Formula & Space group & Theory & Remark & Total magnetic moment [μB per formula unit] \\
\hline
BaLaCuO2(BO3) & P4bm & r²SCAN & - & 0.00 \\
Fe8LaCa3As8 & P222 & r²SCAN & - & 0.00 \\
AlCuLi2P2 & P-4m2 & r²SCAN+rVV10 & - & 0.00 \\
Ba2Sb3 & P21/c & r²SCAN+rVV10 & - & 0.00 \\
RhCo2Nb8Sb4 & I-42m & r²SCAN & - & 0.00 \\
Ir7Rh3Ni2Ta4 & P-4m2 & r²SCAN & - & 0.00 \\
NiRh2Cs2S4 & Fmmm & HSE03 & another spin order may be lower & 2.00 \\
AuCuF6 & R-3 & r²SCAN & - & 0.00 \\